compound & symmetry & theory & remark & alloy formation enthalpy from the P4/nmm parent compounds MgGaN and MgGaP [meV/atom] \\
\hline
orthorhombic Ga2 Mg2 N1 P1 & #74 & PET-OMAD-S (machine-learned potential) & doubtful: the cell and its end members may not have kept one structure & 123.0 \\